Calculated properties

Within DFT (r2SCAN), Al2Ni2Mg (space group P4/mbm, tetragonal) is found to have a zz component of the Mg electric-field-gradient tensor in its principal axis system of 2.75 ×10²¹ V/m², a magnesium electric field gradient (EFG) asymmetry parameter of 0.00, a magnitude of CQ(Mg) of 13.2 MHz, a highest-frequency Mg NQR line of 3.97 MHz, a zz component of the Ni electric-field-gradient tensor in its principal axis system of -2.14 ×10²¹ V/m² and a nickel electric field gradient (EFG) asymmetry parameter of 0.53.
Within DFT (r2SCAN), Cu2InSeS2 (space group Cc) is found to have a zz component of the In electric-field-gradient tensor in its principal axis system of -3.66 ×10²¹ V/m², an indium electric field gradient (EFG) asymmetry parameter of 1, a magnitude of CQ(In) of 68.3 MHz, a highest-frequency In NQR line of 10.4 MHz, a zz component of the Se electric-field-gradient tensor in its principal axis system of 11.0 ×10²¹ V/m² and a selenium electric field gradient (EFG) asymmetry parameter of 0.22.
Within r²SCAN+rVV10, CdCu2GeTe4 (space group I-42m, tetragonal) is found to have a zz component of the Cu electric-field-gradient tensor in its principal axis system of -0.53 ×10²¹ V/m², a copper electric field gradient (EFG) asymmetry parameter of 0.00, a magnitude of CQ(Cu) of 2.83 MHz, a highest-frequency Cu NQR line of 1.41 MHz, a zz component of the Cd electric-field-gradient tensor in its principal axis system of 1.91 ×10²¹ V/m² and a cadmium electric field gradient (EFG) asymmetry parameter of 0.00.
Within DFT (r2SCAN), MnU2C3 (space group Immm, orthorhombic) is found to have a zz component of the Mn electric-field-gradient tensor in its principal axis system of -8.97 ×10²¹ V/m², a manganese electric field gradient (EFG) asymmetry parameter of 0.78, a magnitude of CQ(Mn) of 71.6 MHz and a highest-frequency Mn NQR line of 19.6 MHz.
RhNi3Hf4 (space group Pmm2, orthorhombic) was studied in DFT (r2SCAN), where its zz component of the Rh electric-field-gradient tensor in its principal axis system equals 7.99 ×10²¹ V/m² and its rhodium electric field gradient (EFG) asymmetry parameter equals 0.52.
Within DFT (r2SCAN), InCu2RuY4 (space group R-3m, rhombohedral) is found to have a zz component of the Ru electric-field-gradient tensor in its principal axis system of 4.54 ×10²¹ V/m², a ruthenium electric field gradient (EFG) asymmetry parameter of 0.00, a magnitude of CQ(Ru) of 50.5 MHz, a highest-frequency Ru NQR line of 15.2 MHz, a zz component of the Cu electric-field-gradient tensor in its principal axis system of -0.63 ×10²¹ V/m² and a copper electric field gradient (EFG) asymmetry parameter of 0.00.
Fe2CeGe2 (space group I4/mmm, tetragonal) was studied in DFT (r2SCAN), where its zz component of the Fe electric-field-gradient tensor in its principal axis system equals -1.03 ×10²¹ V/m², its iron electric field gradient (EFG) asymmetry parameter equals 0.00, its zz component of the Ge electric-field-gradient tensor in its principal axis system equals 8.92 ×10²¹ V/m², its germanium electric field gradient (EFG) asymmetry parameter equals 0.00, its magnitude of CQ(Ge) equals 42.3 MHz and its highest-frequency Ge NQR line equals 7.04 MHz.
Within DFT (r2SCAN), Zr4ZnAl (space group I422) is found to have a zz component of the Zr electric-field-gradient tensor in its principal axis system of 5.63 ×10²¹ V/m², a zirconium electric field gradient (EFG) asymmetry parameter of 1, a magnitude of CQ(Zr) of 23.9 MHz, a highest-frequency Zr NQR line of 6.34 MHz, a zz component of the Zn electric-field-gradient tensor in its principal axis system of 3.47 ×10²¹ V/m² and a zinc electric field gradient (EFG) asymmetry parameter of 0.00.
Within DFT (r2SCAN), AgCuCaSi2 (space group I-4m2, tetragonal) is found to have a zz component of the Ca electric-field-gradient tensor in its principal axis system of 0.74 ×10²¹ V/m², a calcium electric field gradient (EFG) asymmetry parameter of 0.00, a magnitude of CQ(Ca) of 0.732 MHz, a highest-frequency Ca NQR line of 0.157 MHz, a zz component of the Cu electric-field-gradient tensor in its principal axis system of -0.48 ×10²¹ V/m² and a copper electric field gradient (EFG) asymmetry parameter of 0.00.
Within DFT (r2SCAN), Sc2Ba2As2O (space group I4/mmm, tetragonal) is found to have a zz component of the O electric-field-gradient tensor in its principal axis system of 0.59 ×10²¹ V/m², an oxygen electric field gradient (EFG) asymmetry parameter of 0.00, a magnitude of CQ(O) of 0.364 MHz and a highest-frequency O NQR line of 0.109 MHz.
Within DFT (r2SCAN), AlGaCoFe (space group I-4m2, tetragonal) is found to have a zz component of the Fe electric-field-gradient tensor in its principal axis system of -2.87 ×10²¹ V/m², an iron electric field gradient (EFG) asymmetry parameter of 0.00, a zz component of the Co electric-field-gradient tensor in its principal axis system of 4.01 ×10²¹ V/m², a cobalt electric field gradient (EFG) asymmetry parameter of 0.00, a magnitude of CQ(Co) of 40.7 MHz and a highest-frequency Co NQR line of 8.73 MHz.
Al8HfY3 (space group R3m, rhombohedral) was studied in DFT (r2SCAN), where its zz component of the Hf electric-field-gradient tensor in its principal axis system equals -0.32 ×10²¹ V/m², its hafnium electric field gradient (EFG) asymmetry parameter equals 0.00, its magnitude of CQ(Hf) equals 26.0 MHz and its highest-frequency Hf NQR line equals 5.58 MHz.
Within r²SCAN+rVV10, SrCaBi2 (space group P4/mmm) is found to have a zz component of the Sr electric-field-gradient tensor in its principal axis system of -2.46 ×10²¹ V/m², a strontium electric field gradient (EFG) asymmetry parameter of 0.00, a magnitude of CQ(Sr) of 18.1 MHz, a highest-frequency Sr NQR line of 3.02 MHz, a zz component of the Ca electric-field-gradient tensor in its principal axis system of -0.83 ×10²¹ V/m² and a calcium electric field gradient (EFG) asymmetry parameter of 0.00.
Ac3Na4SbS8 (space group R-3m, rhombohedral) was studied in r²SCAN+rVV10, where its zz component of the Ac electric-field-gradient tensor in its principal axis system equals 15.2 ×10²¹ V/m², its actinium electric field gradient (EFG) asymmetry parameter equals 0.22, its zz component of the Sb electric-field-gradient tensor in its principal axis system equals -1.55 ×10²¹ V/m², its antimony electric field gradient (EFG) asymmetry parameter equals 0.00, its magnitude of CQ(Sb) equals 20.4 MHz and its highest-frequency Sb NQR line equals 6.11 MHz.
Within DFT (r2SCAN), Ag4Ca3Ba2 (space group P2_1/c, monoclinic) is found to have a zz component of the Ba electric-field-gradient tensor in its principal axis system of -3.78 ×10²¹ V/m², a barium electric field gradient (EFG) asymmetry parameter of 0.71, a magnitude of CQ(Ba) of 21.6 MHz and a highest-frequency Ba NQR line of 11.7 MHz.
Within r²SCAN+rVV10, Sb2Se (space group C2/m, monoclinic) is found to have a zz component of the Se electric-field-gradient tensor in its principal axis system of 15.2 ×10²¹ V/m² and a selenium electric field gradient (EFG) asymmetry parameter of 0.23.
Within DFT (r2SCAN), Au4Mg2YBa (space group R-3m, rhombohedral) is found to have a zz component of the Mg electric-field-gradient tensor in its principal axis system of 2.40 ×10²¹ V/m², a magnesium electric field gradient (EFG) asymmetry parameter of 0.00, a magnitude of CQ(Mg) of 11.6 MHz and a highest-frequency Mg NQR line of 3.47 MHz.
IrNi14Mn (space group Amm2, orthorhombic) was studied in DFT (r2SCAN), where its zz component of the Mn electric-field-gradient tensor in its principal axis system equals -1.78 ×10²¹ V/m², its manganese electric field gradient (EFG) asymmetry parameter equals 0.57, its magnitude of CQ(Mn) equals 14.2 MHz and its highest-frequency Mn NQR line equals 4.03 MHz.
GaPb2CsF8 (space group P-1, triclinic) was studied in DFT (r2SCAN), where its zz component of the Cs electric-field-gradient tensor in its principal axis system equals 11.1 ×10²¹ V/m², its cesium electric field gradient (EFG) asymmetry parameter equals 0.33, its magnitude of CQ(Cs) equals 0.918 MHz, its highest-frequency Cs NQR line equals 0.195 MHz, its zz component of the Pb electric-field-gradient tensor in its principal axis system equals -24.6 ×10²¹ V/m² and its lead electric field gradient (EFG) asymmetry parameter equals 0.28.
LiNa3Br4 (space group Cmmm, orthorhombic) was studied in r²SCAN+rVV10, where its zz component of the Li electric-field-gradient tensor in its principal axis system equals 0.008 ×10²¹ V/m², its lithium electric field gradient (EFG) asymmetry parameter equals 0.34, its magnitude of CQ(Li) equals 0.0079 MHz and its highest-frequency Li NQR line equals 0.004 MHz.
Within DFT (r2SCAN), BiAu5Ca6 (space group Cmmm, orthorhombic) is found to have a zz component of the Bi electric-field-gradient tensor in its principal axis system of -8.05 ×10²¹ V/m², a bismuth electric field gradient (EFG) asymmetry parameter of 0.50, a magnitude of CQ(Bi) of 82.2 MHz and a highest-frequency Bi NQR line of 13.4 MHz.
Within r²SCAN+rVV10, KBi2 (space group Fd-3m) is found to have a zz component of the K electric-field-gradient tensor in its principal axis system of 0.00 ×10²¹ V/m², a zz component of the Bi electric-field-gradient tensor in its principal axis system of 48.0 ×10²¹ V/m², a bismuth electric field gradient (EFG) asymmetry parameter of 0.00, a magnitude of CQ(Bi) of 490 MHz and a highest-frequency Bi NQR line of 81.7 MHz.
NaTa(AsO4)2 (space group C2/m) was studied in DFT (r2SCAN), where its zz component of the Na electric-field-gradient tensor in its principal axis system equals -1.49 ×10²¹ V/m², its sodium electric field gradient (EFG) asymmetry parameter equals 0.34, its magnitude of CQ(Na) equals 3.74 MHz, its highest-frequency Na NQR line equals 1.90 MHz, its zz component of the Ta electric-field-gradient tensor in its principal axis system equals -13.5 ×10²¹ V/m² and its tantalum electric field gradient (EFG) asymmetry parameter equals 0.71.
Within DFT (r2SCAN), PtRhFeNb (space group Pmmm, orthorhombic) is found to have a zz component of the Rh electric-field-gradient tensor in its principal axis system of -4.02 ×10²¹ V/m² and a rhodium electric field gradient (EFG) asymmetry parameter of 0.43.